Computed values

According to r2SCAN+rVV10 shifted to the HSE06 gap, CrSeCl in P3m1 has an ordinary refractive index at 589 nm of 2.79 and an index of refraction along c at a wavelength of 589 nm of 2.43.

At the r2SCAN shifted to the HSE06 gap level, K2Os(NO)(NO2)2Cl3 in P2_1/m shows a refractive index at 589 nm in a direction 5° from the a axis of 1.78, an index of refraction along b at a wavelength of 589 nm of 1.81 and a n (λ = 589 nm, E nearly ⊥ ab) of 2.21.

At the r2SCAN+rVV10 shifted to the HSE06 gap level, Rb2SeS3 in C2/c shows a refractive index at 589 nm at 56° to the c axis of 2.26, a refractive index at 589 nm in a direction 26° from the a axis of 2.03 and an index of refraction along b at a wavelength of 589 nm of 2.71.

At the r2SCAN shifted to the HSE06 gap level, LiCuMgS2 in Pccm shows a refractive index n along [100] at λ = 589 nm of 2.19, an index of refraction along b at a wavelength of 589 nm of 2.23 and an index of refraction along c at a wavelength of 589 nm of 2.22.

According to r2SCAN+U shifted to the HSE06 gap, CsFeGaF6 in Imma has a refractive index n along [100] at λ = 589 nm of 1.51, an index of refraction along b at a wavelength of 589 nm of 1.50 and an index of refraction along c at a wavelength of 589 nm of 1.51.

According to r2SCAN+U shifted to the HSE06 gap, Mn3Fe(PO4)4 in Pm has a refractive index at 589 nm in a direction 13° from the a axis of 1.86, an index of refraction along b at a wavelength of 589 nm of 1.98 and a refractive index at 589 nm at 14° to the c axis of 1.99.

At the r2SCAN shifted to the HSE06 gap level, BaTi2F11 in Ima2 shows a refractive index n along [100] at λ = 589 nm of 1.52, an index of refraction along b at a wavelength of 589 nm of 1.50 and an index of refraction along c at a wavelength of 589 nm of 1.61.

At the r2SCAN shifted to the HSE06 gap level, Rb2UF8 in Imm2 shows a refractive index n along [100] at λ = 589 nm of 1.63, an index of refraction along b at a wavelength of 589 nm of 1.66 and an index of refraction along c at a wavelength of 589 nm of 1.61.

At the r2SCAN+rVV10 shifted to the HSE06 gap level, RbHg2InS4 in I222 shows a refractive index n along [100] at λ = 589 nm of 2.61, an index of refraction along b at a wavelength of 589 nm of 2.46 and an index of refraction along c at a wavelength of 589 nm of 2.17.

At the r2SCAN shifted to the HSE06 gap level, CaHfSiO5 in C2/c shows a refractive index at 589 nm nearly parallel to a* of 1.78, an index of refraction along b at a wavelength of 589 nm of 1.81 and a refractive index at 589 nm at 8° to the c axis of 1.83.

At the r2SCAN+rVV10 shifted to the HSE06 gap level, HgPdS2 in C2/c shows a refractive index at 589 nm in a direction 33° from the a axis of 2.80, an index of refraction along b at a wavelength of 589 nm of 3.13 and a refractive index at 589 nm at 49° to the c axis of 3.24.

According to r2SCAN+U shifted to the HSE06 gap, UNpO4 in R-3m has an ordinary refractive index at 589 nm of 2.96 and an index of refraction along c at a wavelength of 589 nm of 3.35.